Simulation summary

compound, functional, remark, Seebeck coefficient S at 300 K [μV K⁻¹]
Mo74Si26 glass, DFT-r2SCAN, a learned potential made the glass; not converged, -1.5
Ni33.3Zr66.7 glass, DFT-r2SCAN, a learned potential made the glass; not converged, 3.1